Q: What does DFT (PBEsol) give for GaInSc4N6 (space group Cm)?
A: The cell volume V is 267.9 Å³ and the number of formula units Z is 2.

Q: What does DFT (r2SCAN) give for Sn2Zn2S3Se (space group Cm)?
A: The volume of the conventional unit cell is 395.3 Å³ and the number of formula units Z is 2.

Task: estimate the DFT (r2SCAN) result for NbF5 (space group C2/m).
Answer: cell volume V (Z = 8) 684.5 Å³

Task: estimate the HSE12s result for HfPtCu2 (space group P4/mmm).
Answer: unit-cell volume 61.97 Å³ and number of formula units Z 1

Q: What does AM05 give for InSbO3 (space group R3m)?
A: The cell volume (hexagonal axes) is 237.5 Å³ and the number of atoms in the cell is 15.

Task: estimate the DFT (r2SCAN) result for ordered In1.5Al0.5F3 (space group R-3).
Answer: unit cell volume (hexagonal axes) 506.4 Å³ and number of atoms in the cell 30

Task: estimate the DFT (PBEsol) result for ZnCd2MgO4 (space group C2/m).
Answer: unit cell volume 179.1 Å³ and number of formula units Z 2

Task: estimate the DFT (r2SCAN) result for Ce5CO4 (space group I4/m).
Answer: unit cell volume (20 atoms) 325.4 Å³

Q: What does DFT (PBE) give for TlLa3 (space group Pm-3m)?
A: The volume of the conventional unit cell (4 atoms) is 131.4 Å³.

Q: What does r²SCAN+U give for V5Mg3O8 (space group R-3m)?
A: The unit cell volume (hexagonal axes) is 470.4 Å³ and the number of formula units Z is 3.

Q: What does DFT (r2SCAN) give for TaTiN (space group P4/nmm)?
A: The volume of the unit cell (Z = 2) is 75.96 Å³ and the volume per atom is 12.66 Å³.

Q: What does PET-MAD-S 1.6 (machine-learned potential) give for ZnPt2Sc (space group Fm-3m)?
A: The unit cell volume is 253.2 Å³, the number of atoms in the cell is 16 and the volume per atom is 15.82 Å³.